First-principles data

According to r2SCAN, Ca8Sn2Ge (calcium tin germanide) [No. 12] has a site moments (Ge) of 0.03 μB. According to r2SCAN, ZrSrSi2O7 [No. 14] has a shear modulus of 54 GPa and a Young's modulus of 139 GPa. According to r2SCAN, ScIr3Ge7 (scandium iridium germanide) [No. 167] has an electrons per atom (filled shells, Sc 3d) of 1.7, a band centre from the Fermi level (filled shells, Sc 3d) of -3.26 eV, an electrons per atom (filled shells, Ir 5d) of 8.0, a band centre from the Fermi level (filled shells, Ir 5d) of -4.20 eV, an electrons per atom (filled shells, Ge 4s) of 1.4 and a band centre from the Fermi level (filled shells, Ge 4s) of -9.57 eV. At the r2SCAN+U level, AgTiS2O8 [No. 12] shows a volume of 13.2 Å³ per atom.